Computed values

Zr-Cu-Al compound ZrCuAl (Imma); EAM (force field); unit-cell volume: 197.1 Å³; number of formula units Z: 4; volume per atom: 16.42 Å³
Na2RhGeO6 (R3); r²SCAN; unit-cell volume (hexagonal axes, Z = 3): 353.1 Å³; volume per atom: 11.77 Å³